HfZr$_4$Se$_{10}$ in P$\bar{3}$m1 (uniaxial strain ε = +3% along [11$\bar{2}$0]) was studied in HSE, where its computed min. direct gap equals 1.557 eV.
Within r²SCAN, La$_2$YInO$_6$ in P2$_1$/c is found to have a hole effective mass m$_h$* at 6° from [100] of 1.6 m_e, an effective hole mass parallel to b of 1.7 m_e and a hole effective mass at 6° from the normal to the ab plane of 2.3 m_e.
Within r2SCAN+rVV10, GeIrS$_3$ in P2$_1$/m is found to have an average atomic basin volume of germanium from Bader analysis of 14.2 Å³, an average atomic basin volume of iridium from Bader analysis of 15.4 Å³ and an average atomic basin volume of sulfur from Bader analysis of 21.3 Å³.
TiRhPdIn in I$\bar{4}$m2 was studied in r²SCAN, where its stiffness coefficient c$_{11}$ equals 200 GPa, its stiffness coefficient c$_{12}$ equals 170 GPa, its stiffness coefficient c$_{13}$ equals 150 GPa, its stiffness coefficient c$_{33}$ equals 254 GPa, its stiffness coefficient c$_{44}$ equals 80.9 GPa and its stiffness coefficient c$_{66}$ equals 118 GPa.
Within HSE, a random alloy of GeSe0.75S1.25 in Fdd2 is found to have a computed E$_{gap}$ with SO coupling of 2.95 eV.
Fe2IrAg4Au5 in P4/mmm was studied in r²SCAN, where its max. atomic moment equals 3.28 Bohr magnetons, its volume magnetization μ$_{0M}$ equals 0.00 T, its spin polarization ratio at the Fermi energy (absolute value) equals 0.00 % and its energetic preference for ferromagnetism over the lowest-lying alternative ordering equals -101 meV per magnetic atom.
Co$_3$Ni$_{12}$Al in P4/mmm was studied in r²SCAN, where its mean atomic volume equals 10.7 Å³ per atom.
Within r2SCAN+rVV10, Sr$_6$RhPt in Amm2 is found to have an unscreened free-electron (Drude) plasma energy of 2.40 eV, a minimum unscreened plasma energy over polarizations of 1.91 eV, a lowest plasmon excitation energy of 5.90 eV, a plasmonic quality factor −ε$_1$/ε$_2$ at 633 nm of 0.43, an absorptance averaged over the solar spectrum in the opaque limit of 44 % and a visible light transmittance of a 10 nm film of 44 %.
Within HSE, the (001) facet of MnTiS$_4$ in P2/m (terminated by 2 S over MnTi, from the bulk band edges) is found to have a surface electron affinity of 5.62 eV.
MgIn5Ga in P4/mmm was studied in r²SCAN (remark: metallic, and in good metals electrons carry most of the heat), where its ratio of bulk modulus to shear modulus equals 6.34, its speed of longitudinal sound waves equals 2.87 km/s, its shear-wave speed c$_s$ equals 1.04 km/s, its Debye sound velocity v$_D$ equals 1.18 km/s, its characteristic Debye temperature Θ equals 120 K and its minimal lattice thermal conductivity (k$_{min}$) equals 0.32 W/(m K).
Within r²SCAN, Sr2MgPuO6 in P21/c is found to have a minimum plutonium–oxygen bond distance d$_{min}$ of 2.01 Å, a minimum magnesium–oxygen bond distance d$_{min}$ of 2.09 Å and a minimum strontium–oxygen bond distance d$_{min}$ of 2.54 Å.
Within r²SCAN, the (100) facet of KCN in Pmmn (terminated by KCN over KCN) is found to have a γ$_{surf}$ of 0.22 J/m2.